compound; space group; system; functional; result
Sc2Ti6N; Fm-3m; -3% uniaxial strain along [001]; optB86b-vdW; density of states within about 0.2 eV of the Fermi energy 1.280 states/eV per atom
TiNbCu4Al2; Pmm2; -; hybrid DFT (HSE06); density of states within about 0.2 eV of the Fermi energy 0.509 states/eV per atom
LaAu2Pt3; Cmmm; -; HSEsol; density of states within about 0.2 eV of the Fermi energy 0.386 states/eV per atom
hcp In; P63/mmc; -; hybrid DFT (HSE06); "density of states within about 0.2 eV of the Fermi energy 0.422 states/eV per atom; mean Fermi velocity ⟨vF⟩ 15.23 10⁵ m/s"
TaTiRu2; Pmma; +0.5% biaxial strain in the (010) plane; DFT (r2SCAN); "density of states within about 0.2 eV of the Fermi energy 0.574 states/eV per atom; strain energy 0.748 meV per atom; half-trace of the in-plane stress tensor (compression negative) 1.895 GPa"
ZrIrP(100) slab; Pnma; 13.0 Å film; HISS; density of states within about 0.2 eV of the Fermi energy 0.168 states/eV per atom
Ti3Mo4; I4/mmm; +1.6% biaxial strain in the (001) plane, other dimensions held; r2SCAN+SOC; density of states within about 0.2 eV of the Fermi energy 1.029 states/eV per atom
TiNiSi4; P4/mmm; -1.6% biaxial strain in the (100) plane; hybrid DFT (HSE06); density of states within about 0.2 eV of the Fermi energy 0.277 states/eV per atom